Computed values

* hexagonal YCuP (P-6m2): DFT-r2SCAN electric field gradient Vzz at Y 2.68 ×10²¹ V/m², yttrium electric field gradient (EFG) asymmetry parameter 0.00, electric field gradient Vzz at Cu 1.82 ×10²¹ V/m², copper electric field gradient (EFG) asymmetry parameter 0.00, Cu quadrupolar coupling magnitude 9.71 MHz, highest zero-field quadrupole resonance frequency of the Cu nuclei 4.85 MHz
* La7Ni3 (P63mc): DFT-r2SCAN net magnetization 0.0 μ_B/atom
* Ge/Hg0.1875Zn0.1875Mg0.625S0.625Se0.375 heterojunction on a (110) GaAs substrate: HSE06+SOC (remark: this method failed a lab check: barrier for electrons) CBM of Hg0.1875Zn0.1875Mg0.625S0.625Se0.375 relative to Ge -0.140 eV
* tetragonal TiSiSb (P4/nmm): DFT-r2SCAN (remark: metallic, and in good metals electrons carry most of the heat) electronic contribution to the thermal conductivity at 300 K (Wiedemann–Franz law) 30 W m-1 K-1, K/G 1.20, longitudinal wave speed cL 6.36 km s⁻¹, shear wave velocity 4.00 km s⁻¹, mean acoustic wave velocity 4.40 km s⁻¹, θD 501 K, amorphous limit of the lattice thermal conductivity 1.2 W m-1 K-1
* orthorhombic Ag2CdSiSeS3 (Pmn21): HSE06+D3 net magnetization 0.0 μ_B/atom
* amorphous Ge36Se64: r²SCAN+rVV10 (remark: a learned potential made the glass; this method failed its lab check; its conductivities tend to be low) harmonic (Allen-Feldman) thermal conductivity at 600 K 0.167 W m-1 K-1
* monoclinic K2AgMnCl6 (C2/m): r²SCAN+U+rVV10 magnetisation μ0M 0.19 T, spin polarization ratio at the Fermi level 100 %
* cubic CsMn(CN)3 (Fm-3m), at 600 kelvin: DFT-r2SCAN v_median of heat-carrying phonons 3.8 km s⁻¹
* orthorhombic ordered In0.25Ga0.5Al0.25As (Pmm2), +0.8% isotropic strain within the (100) plane: DFT-PBEsol (remark: without LO-TO splitting) highest-frequency Γ mode without LO–TO splitting 361 cm-1
* monoclinic LaYS3 (P21/m): r²SCAN+rVV10 conduction-band density-of-states effective mass 0.61 m₀, effective density of states in the conduction band at 300 K 1.2e+19 per cm³, splitting between the lowest and second-lowest conduction bands 0.77 eV, mh* 0.84 m₀, density of states effective mass of holes 1.6 m₀, effective density of states for holes at T = 300 K 5e+19 per cm³
* columbite-type CaNb2O6(010) covered by t-ZrO2(001): r²SCAN+rVV10 work of separation W_sep 2.46 J m⁻², minimum distance across the interface d_min 2.09 Å, interface dipole 0.40 eV
* tetragonal VWRu4CuGe (P4/mmm): DFT-r2SCAN net magnetization 0.0 μ_B/atom